Calculated properties

SbAsO4 (P2_1/m) by r2SCAN+rVV10 (remark: has imaginary modes) -> most imaginary phonon frequency -51 cm-1, highest phonon frequency 944 cm-1, highest longitudinal phonon frequency at gamma 944 cm-1